{"formula": "tetragonal Hf2ZrIn intermetallic", "sg": "No. 139", "xc": "DFT (r2SCAN)", "colour parameter L*": 80, "color coordinate a*": -5, "CIELAB b*": 4, "chroma in the CIE L*a*b* colour space": 6}
{"formula": "tetragonal palladium tin arsenide Pd5SnAs", "sg": "No. 123", "xc": "DFT (r2SCAN)", "colour parameter L*": 83, "color coordinate a*": -1, "CIELAB b*": 8, "chroma in the CIE L*a*b* colour space": 8}
{"formula": "Sr2PdAu3Sn4", "sg": "P-4m2", "xc": "DFT (r2SCAN)", "colour parameter L*": 76, "color coordinate a*": 5, "CIELAB b*": 5, "chroma in the CIE L*a*b* colour space": 7}
{"formula": "hexagonal calcium manganese phosphide CaMn6P4", "sg": "No. 187", "xc": "DFT (r2SCAN)", "colour parameter L*": 73, "color coordinate a*": -1, "CIELAB b*": 4, "chroma in the CIE L*a*b* colour space": 4}
{"formula": "trigonal niobium silicide Nb10Si7", "sg": "No. 162", "xc": "DFT (r2SCAN)", "colour parameter L*": 77, "color coordinate a*": 4, "CIELAB b*": 2, "chroma in the CIE L*a*b* colour space": 4}
{"formula": "cubic cesium magnesium manganese oxide CsMg4Mn6O15", "sg": "No. 229", "xc": "r2SCAN+U", "colour parameter L*": 38, "color coordinate a*": 0.00, "CIELAB b*": -14, "chroma in the CIE L*a*b* colour space": 14}
{"formula": "Mg2Pd2In", "sg": "Immm", "xc": "DFT (r2SCAN)", "colour parameter L*": 79, "color coordinate a*": 1, "CIELAB b*": 7, "chroma in the CIE L*a*b* colour space": 7}
{"formula": "orthorhombic nickel zinc silicide Ni6Zn5Si", "sg": "No. 71", "xc": "DFT (r2SCAN)", "colour parameter L*": 79, "color coordinate a*": 0.00, "CIELAB b*": 14, "chroma in the CIE L*a*b* colour space": 14}
{"formula": "tetragonal Ir4Zn intermetallic", "sg": "No. 87", "xc": "DFT (r2SCAN)", "colour parameter L*": 87, "color coordinate a*": 0.00, "CIELAB b*": -1, "chroma in the CIE L*a*b* colour space": 2}
{"formula": "rhombohedral Sc4ZnAl3 intermetallic", "sg": "No. 166", "xc": "DFT (r2SCAN)", "colour parameter L*": 81, "color coordinate a*": -1, "CIELAB b*": 5, "chroma in the CIE L*a*b* colour space": 5}
{"formula": "tetragonal ScHfRuZn intermetallic", "sg": "No. 99", "xc": "DFT (r2SCAN)", "colour parameter L*": 78, "color coordinate a*": -1, "CIELAB b*": 6, "chroma in the CIE L*a*b* colour space": 6}
{"formula": "cubic CaScNi4 intermetallic", "sg": "No. 216", "xc": "DFT (r2SCAN)", "colour parameter L*": 82, "color coordinate a*": -5, "CIELAB b*": 7, "chroma in the CIE L*a*b* colour space": 8}
{"formula": "AlCr2S4", "sg": "Fd-3m", "xc": "DFT (r2SCAN)", "colour parameter L*": 55, "color coordinate a*": -6, "CIELAB b*": 1, "chroma in the CIE L*a*b* colour space": 6}
{"formula": "tetragonal YNiGa2Al4 intermetallic", "sg": "No. 123", "xc": "DFT (r2SCAN)", "colour parameter L*": 78, "color coordinate a*": -1, "CIELAB b*": 0.00, "chroma in the CIE L*a*b* colour space": 1}
{"formula": "cubic MnNi4Pt intermetallic", "sg": "No. 216", "xc": "DFT (r2SCAN)", "colour parameter L*": 82, "color coordinate a*": 4, "CIELAB b*": 2, "chroma in the CIE L*a*b* colour space": 4}
{"formula": "rhombohedral K6InSn2 intermetallic", "sg": "No. 166", "xc": "DFT (r2SCAN)", "colour parameter L*": 67, "color coordinate a*": 6, "CIELAB b*": -10, "chroma in the CIE L*a*b* colour space": 12}
{"formula": "tetragonal NbV3W4 intermetallic", "sg": "No. 123", "xc": "DFT (r2SCAN)", "colour parameter L*": 80, "color coordinate a*": 0.00, "CIELAB b*": 1, "chroma in the CIE L*a*b* colour space": 1}
{"formula": "orthorhombic Sr2IrZn intermetallic", "sg": "No. 38", "xc": "DFT (r2SCAN)", "colour parameter L*": 75, "color coordinate a*": -1, "CIELAB b*": 3, "chroma in the CIE L*a*b* colour space": 3}
{"formula": "ZrZn2Al5", "sg": "I4/mmm", "xc": "DFT (r2SCAN)", "colour parameter L*": 83, "color coordinate a*": 6, "CIELAB b*": -2, "chroma in the CIE L*a*b* colour space": 6}
{"formula": "cubic Mg13Al16 intermetallic", "sg": "No. 217", "xc": "DFT (r2SCAN)", "colour parameter L*": 94, "color coordinate a*": 0.00, "CIELAB b*": 0.00, "chroma in the CIE L*a*b* colour space": 1}
{"formula": "BaZnBi2", "sg": "I4/mmm", "xc": "r2SCAN+rVV10", "colour parameter L*": 70, "color coordinate a*": 0.00, "CIELAB b*": -13, "chroma in the CIE L*a*b* colour space": 13}
{"formula": "orthorhombic PrNi2In intermetallic", "sg": "No. 51", "xc": "DFT (r2SCAN)", "colour parameter L*": 79, "color coordinate a*": -2, "CIELAB b*": 0.00, "chroma in the CIE L*a*b* colour space": 2}
{"formula": "tetragonal scandium zirconium germanide ScZr2Ge2", "sg": "No. 127", "xc": "DFT (r2SCAN)", "colour parameter L*": 75, "color coordinate a*": -1, "CIELAB b*": 2, "chroma in the CIE L*a*b* colour space": 2}
{"formula": "LaNi2Cu4", "sg": "I4/mmm", "xc": "DFT (r2SCAN)", "colour parameter L*": 78, "color coordinate a*": 0.00, "CIELAB b*": 3, "chroma in the CIE L*a*b* colour space": 3}